According to DFT (r2SCAN), ordered Zr$_{2}$Ta$_{0.5}$Nb$_{0.5}$N$_{3}$ [Pm, #6] has a formation energy of -1.70 eV per atom. At the TM level, Bi$_{2}$AsSeS [C2/m, #12] (remark: doubtful: the gap is so narrow that the bands may be inverted) shows a mean electron effective mass of 0.21 electron masses. According to r²SCAN+U, NaLi$_{2}$Fe(CO$_{3}$)(PO$_{4}$) [P2$_{1}$, #4] has a distance to the next valence band of its spin of 0.01 eV. According to DFT (r2SCAN), Rb3In2Sb3 [Cmcm] has a volume of 38.0 Å³ per atom.